When BaCu2ZrS4 (space group I222, #23) is calculated with r2SCAN meta-GGA, the occupied S 3p band center relative to the valence band maximum is -3.29 eV.

We ran r2SCAN+rVV10 on K4SnBr6 (space group R-3c) and found that its occupied Br 4p band center relative to the valence band maximum is -2.21 eV.

We ran r2SCAN+rVV10 on CsHoZnTe3 (space group Cmcm, #63) and found that its occupied Te 5s band center relative to the valence band maximum is -10.66 eV, its per-atom electron population of the occupied Te(5p) states is 4.9 and its occupied Te 5p band center relative to the valence band maximum is -1.97 eV.

When CuAsSe2 (space group Pnma) is calculated with r2SCAN+rVV10, the occupied Se 4p band center relative to the valence band maximum is -3.76 eV.

We ran r2SCAN+rVV10 on La5PdSe8 (space group I-4, #82) and found that its occupied Se 4p band center relative to the valence band maximum is -2.57 eV.

We ran r2SCAN+rVV10 on NaSr2PuTe4 (space group P2/m, #10) and found that its occupied Te 5p band center relative to the valence band maximum is -1.74 eV.

When Rb3Tl4Cl8 (space group C2/m, #12) is calculated with r2SCAN+rVV10, the occupied Cl 3p band center relative to the valence band maximum is -2.43 eV.

When HgSbI3 (space group R-3) is calculated with r2SCAN+rVV10, the occupied I 5p band center relative to the valence band maximum is -2.49 eV.